[r²SCAN] MgRuRhSi (F4̄3m): energy above hull = 16 meV/atom, cohesive energy = 5.16 eV/atom, states at Fermi level = 0.26 per eV per atom, unenhanced Sommerfeld coefficient = 2.44 mJ/(mol K²), density = 8.12 g/cm³
[r²SCAN] ScPd3Au3 (R-3): energy above hull = 60 meV/atom, cohesive energy = 4.30 eV/atom, states at Fermi level = 0.46 per eV per atom, unenhanced Sommerfeld coefficient = 7.56 mJ/(mol K²), density = 13.65 g/cm³, formation energy with spin-orbit coupling = -0.502 eV/atom
[PBEsol] NiTe₂ (Pa3̄): lowest optical phonon at the zone centre (negative if imaginary) = 74.22 cm⁻¹, heat capacity at constant pressure at 300 K = 73.95 J/(mol K), entropy at 298.15 K = 116.16 J/(mol K); vs lab value: NiTe2 (P-3m1): heat capacity 76.08 J/(mol K) (301.47 K), standard entropy 28.76 cal/(mol K) (298 K)
[r²SCAN] BaMg₂AgAu₄ (R3̄m): energy above hull = 105 meV/atom, cohesive energy = 3.26 eV/atom, states at Fermi level = 0.31 per eV per atom, unenhanced Sommerfeld coefficient = 5.84 mJ/(mol K²), density = 9.99 g/cm³, formation energy with spin-orbit coupling = -0.504 eV/atom